Simulation summary

BaAu<sub>3</sub>Ga<sub>4</sub> [P4/mmm]; a learned potential; MLIP-relaxed energy of the most stable alternative polymorph from a structure search relative to the MLIP-relaxed crystal 26 meV atom⁻¹
(100) V<sub>3</sub>Te surface [Pm-3n], terminated by a half-occupied layer of V over V<sub>2</sub>Te; r2SCAN meta-GGA; mean in-plane tensile surface stress 1.6 N/m
UP2S7 [Fddd]; r²SCAN+rVV10; principal component of the electric field gradient at the phosphorus site -2.82 ×10²¹ V/m²; phosphorus electric field gradient (EFG) asymmetry parameter 0.93
SnGeO<sub>4</sub> [Cmmm]; DFT-LDA; calculated band-gap energy 1.21 eV
LaCuTe2 [P2/m]; r²SCAN+rVV10; phonon free energy at 50 K 18 meV atom⁻¹; phonon free energy at 100 K 12 meV atom⁻¹; phonon free energy at 200 K -17 meV atom⁻¹; phonon free energy at 298 K -57 meV atom⁻¹; phonon free energy at 600 K -225 meV atom⁻¹; phonon free energy at 1000 K -507 meV atom⁻¹
Cu<sub>2</sub>TeBr<sub>6</sub> [R-3], uniaxial strain ε = +2.4% along [1-100]; HSE06+D3 (remark: doubtful: the cell may not be fully relaxed); axial stress under uniaxial loading (tensile positive) 0.590 GPa
BaPbCdO<sub>2</sub>Br<sub>2</sub> [Cm]; DFT (PBEsol); min. optical phonon freq. at Γ (imag. as negative) 55.08 1/cm; average electronic part of the relative permittivity 4.751; orientationally averaged refractive index in the long-wavelength limit 2.180
Ba<sub>4</sub>PbCl<sub>10</sub> [R-3m]; r²SCAN+rVV10; phonon free energy at 50 K 22 meV atom⁻¹; phonon free energy at 100 K 15 meV atom⁻¹; phonon free energy at 200 K -11 meV atom⁻¹; phonon free energy at 298 K -48 meV atom⁻¹; phonon free energy at 600 K -207 meV atom⁻¹; phonon free energy at 1000 K -478 meV atom⁻¹
Ba2InO3F [P4/nmm], Ba vacancy, site 2c at 0.25 0.25 0.38; r²SCAN with HSE06 band edges (remark: further charges may be stable); number of unpaired electrons (q = -1) 1; number of unpaired electrons (q = -2) 0.00
MgPb<sub>2</sub>SSe<sub>2</sub> [P-3m1]; PET-OMAD-S (machine-learned potential); min. optical phonon freq. at Γ (imag. as negative) 46.49 1/cm
ZrSnPt<sub>2</sub>Se<sub>8</sub> [P1]; r²SCAN+rVV10; cell length a 7.108 Å; unit-cell parameter b 7.115 Å; cell length c 13.22 Å; mass density 7.109 g/cc; mean nearest-neighbour distance 2.556 Å; shortest Zr nearest-neighbour distance 2.598 Å
RbLuSe<sub>2</sub>(10-14) [R-3m] deposited on CuSbS<sub>2</sub>(001) [Pnma]; r²SCAN+rVV10 with HSE06 band edges; valence-band offset (RbLuSe<sub>2</sub> minus CuSbS<sub>2</sub>) 0.772 eV; conduction-band offset (RbLuSe<sub>2</sub> minus CuSbS<sub>2</sub>) 1.79 eV
LiMn2Hg [Fm-3m], double counting: fixed, bands: r2scan, kelvin: 600; r²SCAN+DMFT at 600 K with a fixed double counting, paramagnetic; charge gap of the paramagnetic DMFT solution 0.0 eV; largest persistent on-site moment along one axis in the paramagnetic DMFT solution 3.68 μB; largest instantaneous local magnetic moment along one axis from DMFT 3.78 μB
La2BiO2 [I4/mmm]; r2SCAN meta-GGA; smallest principal plasma frequency ħω_p 0.16 eV; E<sub>p</sub>,mid/E<sub>p</sub>,max of the three principal plasma energies 1; flat-surface solar absorptance 52 %; daylight transmittance at a film thickness of 10 nm 92 %; plasmonic FOM (−Re ε/Im ε) at 633 nm 0.00; reflectance at 633 nm 41 %
C<sub>22</sub>H<sub>28</sub>K<sub>2</sub>O<sub>14</sub> [P-1]; r²SCAN+rVV10; energy above hull (E<sub>hull</sub>) 125 meV atom⁻¹; cohesion energy 4.81 eV atom⁻¹; mass density 1.59 g/cc
Ga<sub>2</sub>Te<sub>3</sub> [Cc]; r²SCAN+rVV10 and r²SCAN (remark: signs depend on the cell's orientation); e<sub>11</sub> -0.16 C m⁻²; e<sub>12</sub> 0.06 C m⁻²; e<sub>13</sub> -0.01 C m⁻²; e<sub>15</sub> -0.06 C m⁻²; e<sub>24</sub> 0.07 C m⁻²; e<sub>26</sub> 0.02 C m⁻²
Sr<sub>5</sub>PbS<sub>6</sub> [C2/m]; r²SCAN+rVV10; number of 6s electrons per lead atom in filled states 2.0; band center ε_6s − E<sub>VBM</sub> of occupied Pb states -6.25 eV; number of 6p electrons per lead atom in filled states 1.6; number of 3p electrons per sulfur atom in filled states 5.4; band center ε_3p − E<sub>VBM</sub> of occupied S states -1.35 eV
ZrRh<sub>2</sub>Ag [P4/mmm]; r2SCAN meta-GGA; heat of formation -0.53 eV atom⁻¹
Ge/Ga<sub>0.4375</sub>Al<sub>0.5625</sub>As, pseudomorphic on Ge(110); HSE06+SOC; valence-band offset (Ge minus Ga0.4375Al0.5625As) 0.949 eV; calculated energy gap of Ge 0.716 eV; calculated energy gap of Ga0.4375Al0.5625As 1.941 eV
Fe<sub>5</sub>Ga [C2/m]; r2SCAN meta-GGA; density of states N(E) averaged over approximately E<sub>F</sub> ± 0.2 eV 0.483 states/eV per atom; electron spin polarization in an energy window around E<sub>F</sub> -22.49 %; maximum local spin moment 2.726 μB
Ta<sub>2</sub>Si [Pnma]; r2SCAN meta-GGA; perceptual lightness L* 78; a* -1; CIELAB yellow-blue coordinate b* 3; CIELAB chroma C* 4
PbAt<sub>2</sub>, two-dimensional (2D) nanosheet, bilayer, 180° twist, At on top of Pb; r²SCAN+rVV10; cell length a 4.607 Å; mean nearest-neighbour distance 3.313 Å; thickness between the outermost atoms 11.23 Å; center-to-center interlayer distance 7.285 Å
TiCuZnGa [Pmmm]; r2SCAN meta-GGA; principal component of the electric field gradient at the gallium site 8.29 ×10²¹ V/m²; gallium electric field gradient (EFG) asymmetry parameter 0.01; magnitude of the Ga quadrupole coupling constant 34.3 MHz; highest ν<sub>NQR</sub>(Ga) 17.1 MHz
Sn3Sb2Se6 [P-31m], Al substituting for Sn (site 2 of 2), 1 in 9; DFT (PBEsol) (remark: doubtful); density of states N(E) averaged over approximately E<sub>F</sub> ± 0.4 eV 0.254 states/eV per atom